First-principles data

According to DFT (PBEsol), C3 Ta2 Zr1 (I4/mmm) has a theoretical density of 11.79 g/cc, a ⟨dNN⟩ of 2.225 Å, an a of 3.193 Å, a lattice parameter c of 13.51 Å and a ⟨dNN⟩ (Ta site, 6-fold coordination) of 2.249 Å.